Ca2ScWO6 (P21/c), (010) surface, ending in O over O and Ca by r2SCAN+U -> mean in-plane tensile surface stress 0.4 N/m
orthorhombic intermetallic AgCuAlIn3 (I2_12_12_1) by PBEsol -> DOS within ~0.4 eV of EF 0.337 states/eV per atom, highest Γ-point phonon frequency of the simulation cell 221.4 cm⁻¹, enthalpy of mixing ΔH_mix from the P4/mmm end members AgCuIn4 and AgCuAl4 35.16 meV/atom
monoclinic intermetallic Ba2AgIn2 (C2/m), (010) slab, 7.8 Å thick film by PET-OMAD-S (machine-learned potential) -> surface energy 0.51 J m-2
Ruddlesden–Popper Hf2Ba3S7 (I4/mmm), holes by r2SCAN+SOC (remark: The undoped crystal's own electrons and holes change the coefficient by 10 μV/K or more up to 10¹⁸ per cm³ at 900 K, and the second set's often at heavier doping and lower temperature too. Those values hang on the gap, and on giving electrons and holes the same relaxation time. r2SCAN usually makes a gap too narrow. HSE06 gives these bands a gap of 1.49 eV) -> (PF/τ)_max (300 K, abs(S) ≥ 100 μV/K) 8.9 ×10¹⁰ W/(m K² s)
rhombohedral YMg2Cr3S8 (yttrium magnesium chromium sulfide) (R-3m) by HSE06 -> computed E_gap 2.55 eV
trigonal MgAs2O6 (P-31m) by r2SCAN -> B0 152 GPa
tetragonal NiCoFeF6 (nickel cobalt iron fluoride) (P4_2nm) by r2SCAN+U -> principal EFG component Vzz at the Ni site -2.29 ×10²¹ V/m², quadrupole asymmetry parameter for nickel 0.05, size of the Ni NMR quadrupolar coupling CQ 8.99 MHz, highest Ni NQR frequency 4.49 MHz, principal EFG component Vzz at the Co site -9.71 ×10²¹ V/m², quadrupole asymmetry parameter for cobalt 0.01
tetragonal ScRu2Ge (scandium ruthenium germanide) (P4/mmm) by r2SCAN -> electronic density of states at the Fermi level N(EF) 0.45 per eV per atom
MgNb2C (P63/mmc) by r2SCAN -> color coordinate L* 76, redness (a*) 1, b* coordinate in CIELAB colour space 10, chroma (C*ab) 10
rock-salt ScBi (Fm-3m) by r2SCAN+rVV10 -> shear modulus 38 GPa, Young's modulus 95 GPa
tetragonal Ag4Sr2SbAs3 (P-4m2), 121Sb Mössbauer spectroscopy by r2SCAN -> chemical isomer shift of antimony with respect to InSb -1.97 mm/s, e²qQ for Sb 11.86 mm/s, principal EFG component Vzz at the Sb site -27.1 ×10²¹ V/m², quadrupole asymmetry parameter for antimony 0.00
monoclinic Sm2C3N6 (C2/m) by r2SCAN -> stiffness coefficient c44 22.4 GPa, stiffness coefficient c55 28.3 GPa, stiffness coefficient c66 37.3 GPa, stiffness coefficient c15 13.0 GPa, stiffness coefficient c25 5.4 GPa, stiffness coefficient c35 8.5 GPa
tetragonal NiZrBN (P4/nmm) by r2SCAN -> principal EFG component Vzz at the Zr site -8.32 ×10²¹ V/m², quadrupole asymmetry parameter for zirconium 0.00, size of the Zr NMR quadrupolar coupling CQ 35.4 MHz, highest Zr NQR frequency 10.6 MHz, principal EFG component Vzz at the Ni site -1.45 ×10²¹ V/m², quadrupole asymmetry parameter for nickel 0.00
orthorhombic La3Pd4As4 (lanthanum palladium arsenide) (Immm) by r2SCAN -> shear modulus 44.8 GPa, Young's modulus 117 GPa, Poisson's coefficient ν 0.31, density ρ 8.11 g/cm3, bulk modulus under hydrostatic loading 100 GPa, universal elastic anisotropy (AU) 0.17
tetragonal Ba2PdO4 (barium palladium oxide) (I4/mmm) by r2SCAN -> interband contribution to ε2 at 3 eV 2.5, interband contribution to ε2 at 5 eV 2.0
monoclinic ZnAlF5 (zinc aluminum fluoride) (C2/c) by r2SCAN -> energy above the ground-state hull 43 meV/atom, cohesive energy of the solid 4.63 eV/atom, density ρ 3.90 g/cm3
hexagonal CdTe (cadmium telluride) (P6_422) by vdW-DF2 -> shear modulus (VRH average) 13.09 GPa, VRH-averaged elastic modulus E 34.49 GPa, second-order elastic constant C11 46.96 GPa, second-order elastic constant C12 19.59 GPa, second-order elastic constant C13 24.85 GPa, second-order elastic constant C33 52.84 GPa [measured: CdTe (F-43m): shear modulus = 14.2 GPa; CdTe (cubic, F-43m): Young's modulus = 36.52 GPa]
monoclinic C10H16Cl4CoN6O2 (C2/c) by r2SCAN+rVV10 -> size of the O NMR quadrupolar coupling CQ 8.47 MHz, highest O NQR frequency 2.43 MHz
monoclinic Cs3Nd2TbTe6 (cesium neodymium terbium telluride) (C2/m) by r2SCAN+rVV10 -> hole effective mass along the a axis 0.39 m0, hole effective mass along the b axis 0.39 m0, hole effective mass perpendicular to the ab plane 2.5 m0
Ni2P (Fm-3m) by PBEsol+DMFT -> largest paramagnetic-state d-shell local moment at long times 0.082 Bohr magnetons, max. instantaneous d moment 1.006 Bohr magnetons, quasiparticle mass enhancement 1.298
PrPdAl (P-62m) by r2SCAN -> density ρ 7.08 g/cm3, formation energy with respect to competing phases 7 meV/atom, N(EF) 0.59 per eV per atom
MnTaWO6 (P42nm) by r2SCAN+U -> spacing between the uppermost valence band and the next one of like spin 0.04 eV
HfZrCN (P-3m1), 4 + 4 superlattice by r2SCAN -> DOS within ~0.4 eV of EF 0.215 states/eV per atom
K2NaYI6 (R3), Te substituting for I (site 2 of 2), 1 in 18 by SOGGA -> net spin magnetic moment per cell 1.001 Bohr magnetons, largest local spin magnetic moment μ_spin 0.410 Bohr magnetons